Simulation summary

* trigonal Ru2BiO6 (space group P-31m, No. 162), +2% isotropic strain within the (0001) plane: PBEsol+DMFT Sommerfeld coefficient γ 64.782 mJ/(mol K²)
* tetragonal Ta3Mn2Fe (space group P4/mmm, No. 123): PBEsol+DMFT Sommerfeld coefficient γ 13.368 mJ/(mol K²)
* Pd3NiSb8 (space group R-3), (0001) surface, 7.4 Å film: PBEsol+DMFT Sommerfeld coefficient γ 27.78 mJ/(mol K²)
* FeIr5 (space group Cmmm), -1.2% uniaxial strain along [100]: PBEsol+DMFT Sommerfeld coefficient γ 23.736 mJ/(mol K²)
* CaNi3 (space group R-3m): PBEsol+DMFT Sommerfeld coefficient γ 19.012 mJ/(mol K²)
* CoAsS (space group Pmn21), (010) surface, 9.1 Å film: PBEsol+DMFT Sommerfeld coefficient γ 3.675 mJ/(mol K²)
* trigonal NiI3 (space group P321, No. 150): PBEsol+DMFT Sommerfeld coefficient γ 10.752 mJ/(mol K²)
* tetragonal Ni3Bi (space group I4/mmm, No. 139): PBEsol+DMFT Sommerfeld coefficient γ 12.868 mJ/(mol K²)
* tetragonal RhPd4Ni4 (space group I4/mmm, No. 139): PBEsol+DMFT Sommerfeld coefficient γ 103.77 mJ/(mol K²)
* TiCo2Si, slab model of the (110) surface, about 8 Å thick, with iron in place of the outermost cobalt: PBEsol+DMFT Sommerfeld coefficient γ 11.524 mJ/(mol K²)
* cubic ScRu2Bi (space group Fm-3m, No. 225): PBEsol+DMFT Sommerfeld coefficient γ 1.008 mJ/(mol K²)
* tetragonal Ti5CrRh4 (110) (space group P4/mmm, No. 123), 4.2-Å-thick slab: PBEsol+DMFT Sommerfeld coefficient γ 38.88 mJ/(mol K²)